## O8RuSr4Ti (space group Cmmm, #65)
r2SCAN results
modulus of rigidity: 67.2 GPa
E-modulus: 173 GPa
Poisson's coefficient ν: 0.28
theoretical density: 5.42 g/cc
modulus of hydrostatic compression: 133 GPa
universal anisotropic index: 0.29

## Au5F8La (space group I-4m2, #119)
PET-MAD-S 1.6 (machine-learned potential) results
formation energy per atom: -1.68 eV atom⁻¹

## PtRhRuW (space group Pmmm, #47)
r2SCAN results
mean density of states in a window of roughly ±0.2 eV centred on E_F: 0.758 states/eV per atom
mean magnitude of the group velocity on the Fermi surface: 3.852 10⁵ m/s

## monoclinic O2Zr, Al-Si pair (AlZr–SiZr)
PBE0 results
remark: the host may rearrange around Al_Zr–Si_Zr(+1)
ε(+1/0) − E_v: 1.03 eV

## Co2NiCu (space group P4mm)
r2SCAN results
average Co Bader charge: 0.07 e
average Ni Bader charge: -0.10 e
average Cu Bader charge: -0.04 e

## As4Ge2H4P2Zn3 (space group I-42d, #122)
r2SCANh results
formation energy per atom: -0.14 eV atom⁻¹

## Sn4SbSe7 (space group Cm)
r2SCAN+rVV10 results
electronic density of states at the Fermi level N(E_F): 0.29 per eV per atom

## ZnAl2Se4 (space group I-4), interstitial H, in the growth that favours it most
r2SCAN with HSE06 band edges results
E_f(q = +1, E_F = E_VBM): 0.01 eV
E_f(q = 0, E_F = E_VBM): 2.78 eV
E_f(q = -1, E_F = E_VBM): 3.80 eV

## Y3MgCu4 (space group R-3m)
r2SCAN results
EFG V_zz (Mg): 0.23 ×10²¹ V/m²
magnesium electric field gradient (EFG) asymmetry parameter: 0.00
absolute value of the nuclear quadrupole coupling constant of magnesium: 1.13 MHz
highest ν_NQR(Mg): 0.338 MHz

## SbP4O12 (space group C2/c)
r2SCAN shifted to the HSE06 gap results
refractive index at 589 nm nearly normal to the ac plane: 1.79
n at 589 nm along the indicatrix axis 6° from the crystallographic c axis: 1.82
n (λ = 589 nm, E nearly ⊥ bc): 1.86

## Mg2Mo3O8 (space group P63mc), self-trapped electron
r2SCAN results
polaron self-trapping energy: 0.31 eV
depth of the level below the bottom of the conduction band: 0.74 eV
lattice deformation energy: 0.43 eV

## Ag9Ca3In2 (space group Immm, #71)
r2SCAN results
interband ε_2 at 0.5 eV: 124
interband ε_2 at 0.75 eV: 83
interband ε_2 at 1 eV: 44
interband ε_2 at 1.25 eV: 27
interband ε_2 at 1.5 eV: 17
interband ε_2 at 2 eV: 9.3

## Ba2CuZn (space group P6_3/mmc, #194)
r2SCAN+rVV10 results
energy of cohesion: 2.66 eV atom⁻¹
theoretical density: 4.54 g/cc

## Au2ScZn3 (space group P6/mmm, #191)
r2SCAN results
bulk modulus B: 120 GPa

## Cd11Hg6S12Se6Sn (space group P1, #1)
r2SCAN results
r2SCAN electronic dielectric constant: 6.98

## GaNSc2Ti (space group P4/mmm, #123)
r2SCAN results
theoretical band-gap energy: 0.00 eV

## Co5NiPt2 (space group Pbam, #55)
r2SCAN results
net magnetization: 1.41 Bohr magnetons per atom

## AuTi/amorphous zirconia interface
r2SCAN results
remark: a learned potential made the glass; this method failed a lab check: effective work function on HfO₂
EWF: 3.89 eV

## Ca2CrN3 (space group P-1)
revTPSS results
theoretical band-gap energy: 0.87 eV

## BaCo2N2 (space group I4/mcm, #140)
r2SCAN results
modulus of rigidity: 30.2 GPa
E-modulus: 81.4 GPa
Poisson's coefficient ν: 0.35
theoretical density: 5.73 g/cc
modulus of hydrostatic compression: 76.4 GPa

## Li2Na2O4Rh (space group C2/m, #12)
r2SCAN results
V/N: 11.0 A^3/atom

## Sn3Te3Y10 (space group P-62m, #189)
r2SCAN results
formation energy per atom: -0.99 eV atom⁻¹

## Ba3Ga2Zn (space group Cmmm, #65)
r2SCAN results
Ba 5d PDOS at E_F (states/eV/Ba atom): 0.62
Zn 3d PDOS at E_F (states/eV/Zn atom): 0.004
Ga 4s PDOS at E_F (states/eV/Ga atom): 0.041
Ga 4p PDOS at E_F (states/eV/Ga atom): 0.97

## CrRhGeO6 (space group P42nm)
r2SCAN+U results
modulus of rigidity: 121 GPa
E-modulus: 312 GPa
Poisson's coefficient ν: 0.29
theoretical density: 6.10 g/cc
modulus of hydrostatic compression: 245 GPa
universal anisotropic index: 1.8

## O8TiZr3 (space group I-42m, #121), Al dopant on a Zr site (AlZr), Wyckoff position 4d (0, 0.5, 0.25), growth conditions most favorable for the defect
r2SCAN with HSE06 band edges results
remark: further charges may be stable
E_form (E_F at midgap): 0.37 eV

## 1L-MoTeSe/1L-molybdenum ditelluride
r2SCAN+rVV10 with HSE06 band edges results
remark: this method failed a lab check: barrier for holes
hole barrier from MoTe2 into MoTeSe: 0.617 eV

## Cu3Au-type Pt3V, under 6 GPa
PBEsol+DMFT results
maximum dynamically screened moment of a d shell in the paramagnetic state: 1.270 μ_B
largest unscreened (instantaneous) d-shell local moment: 2.177 μ_B
QP mass enhancement: 2.024

## pyrite-type MgO2, (001) biaxial strain, ε = -4.5%
SevenNet-0 (machine-learned potential) results
frequency of the lowest Γ-point optical mode (negative values denote imaginary frequencies): 143.6 cm⁻¹

## B2Co2FeNi (space group Fmm2, #42)
HSE06 results
net magnetization: 1.15 Bohr magnetons per atom

## CsRb2ZnH5 (space group I4/mcm)
r2SCAN results
electron density-of-states effective mass: 1.2 m0
N_c at 300 K: 3.2e+19 per cm³
energy difference between the first and second conduction bands: 0.00 eV
hole mass: 0.98 m0
density of states effective mass of holes: 1.0 m0
300 K effective density of valence-band states N_V: 2.6e+19 per cm³

## B6Lu2Os (space group Pbam, #55)
r2SCAN results
electronic density of states at the Fermi level N(E_F): 0.071 per eV per atom

## La2MgZn3Al4 (space group P-4m2)
r2SCAN results
bulk modulus B: 71 GPa